We ran r2SCAN+U on LaTi7O12 (space group Pca21) and found that its largest local moment is 0.75 μB, its net magnetization is 0.35 T and its energy of the lowest non-ferromagnetic order relative to the ferromagnetic state is 4 meV per magnetic atom.
When MgCoCr4O8 (space group F-43m, cubic) is calculated with r2SCAN+U, the largest local moment is 2.49 μB, the net magnetization is 0.00 T and the energy of the lowest non-ferromagnetic order relative to the ferromagnetic state is -37 meV per magnetic atom.
We ran r2SCAN+rVV10 on MoMnSb2 (space group P-3m1, trigonal) (remark: the magnetic order is undecided) and found that its largest local moment is 3.97 μB, its net magnetization is 0.00 T, its magnitude of the spin polarization at the Fermi level is 0.00 % and its energy of the lowest non-ferromagnetic order relative to the ferromagnetic state is -3 meV per magnetic atom.
When Ga2IrO6 (space group P42/mnm) is calculated with DFT-r2SCAN, the largest local moment is 0.35 μB, the net magnetization is 0.00 T, the magnitude of the spin polarization at the Fermi level is 0.00 % and the energy of the lowest non-ferromagnetic order relative to the ferromagnetic state is -16 meV per magnetic atom.
When Ni4TiGeO8 (space group Cm, monoclinic) is calculated with r2SCAN+U, the largest local moment is 1.65 μB, the net magnetization is 0.32 T and the energy of the lowest non-ferromagnetic order relative to the ferromagnetic state is -17 meV per magnetic atom.
We ran DFT-r2SCAN on ZrTi16Fe15 (space group Fm-3m) and found that its largest local moment is 1.99 μB, its net magnetization is 0.13 T and its magnitude of the spin polarization at the Fermi level is 11 %.
We ran DFT-r2SCAN on GdPd5Al2 (space group I4/mmm, tetragonal) (remark: the magnetic order is undecided) and found that its largest local moment is 7.04 μB, its net magnetization is 0.00 T, its magnitude of the spin polarization at the Fermi level is 0.00 % and its energy of the lowest non-ferromagnetic order relative to the ferromagnetic state is -1 meV per magnetic atom.
We ran DFT-r2SCAN on MgFeSi2N4 (space group P21) and found that its largest local moment is 3.13 μB, its net magnetization is 0.00 T and its energy of the lowest non-ferromagnetic order relative to the ferromagnetic state is -83 meV per magnetic atom.